DFT results

When Ag3In [P-3m1] is calculated with DFT (LDA), the cell volume is 70.28 Å³, the number of formula units Z is 1 and the volume per atom is 17.57 Å³. We ran r²SCAN+rVV10 on Sr3PbSe [P4/mmm] and found that its volume of the conventional unit cell is 184.2 Å³, its number of formula units Z is 1 and its volume per atom is 36.85 Å³. We ran MACE-MPA-0 (machine-learned potential) on ZrNbN2 [P4/mmm] and found that its cell volume V (Z = 1) is 46.55 Å³. We ran PBE+D3(BJ) on MoWS2Se2 [P-6m2] and found that its cell volume V is 111.2 Å³ and its number of formula units Z is 1. We ran DFT-r2SCAN on IrGe4 [P3121] and found that its cell volume V is 263.9 Å³, its number of atoms in the cell is 15 and its volume per atom is 17.59 Å³. When TaMo5 [Cmmm] is calculated with optB88-vdW, the conventional cell volume is 195.1 Å³ and the number of atoms in the cell is 12. When ε-Cu3Sn [Cmcm] is calculated with HSE06+D3, the conventional cell volume (Z = 20) is 1074 Å³. When SnGe2O6 [P42/mnm] is calculated with DFT-r2SCAN, the cell volume is 184.3 Å³ and the number of formula units Z is 2. When Ba6Sr4Ac2Cu3O6N6 [Immm] is calculated with DFT-r2SCAN, the unit cell volume (54 atoms) is 1079 Å³. When ErNiGe2 [Cmcm] is calculated with DFT-r2SCAN, the unit cell volume (Z = 4) is 275.2 Å³. When Eu2FeVO6 [P21/c] is calculated with r²SCAN+U, the conventional cell volume is 231.0 Å³, the number of formula units Z is 2 and the volume per atom is 11.55 Å³. When Ga5AlN5As [P3m1] is calculated with DFT-r2SCAN, the cell volume V (12 atoms) is 154.1 Å³. We ran DFT-r2SCAN on MnIr5 [P2/m] and found that its unit-cell volume is 84.36 Å³ and its number of formula units Z is 1. When La4Al3GaO12 [P-1] is calculated with SevenNet-0 (machine-learned potential), the unit cell volume (20 atoms) is 228.1 Å³. We ran r²SCAN+rVV10 on Ga3O3(PO4) [R3m] and found that its unit-cell volume (hexagonal axes, 33 atoms) is 361.7 Å³. When RuCu2 [I4/mmm] is calculated with PET-MAD-S 1.6 (machine-learned potential), the volume of the conventional unit cell (6 atoms) is 74.24 Å³.